Computed values

AuIn [No. 123]
functional: PBEsol
electronic density of states near the Fermi level (within about 0.2 eV): 0.371 states/eV per atom
⟨v_F⟩: 11.45 10⁵ m/s

CaZr2NbIn2 [No. 123]
functional: PBEsol
theoretical density: 6.66 g/cm^3
formation energy with respect to competing phases: 65 meV/atom
DOS at the Fermi level: 0.92 per eV per atom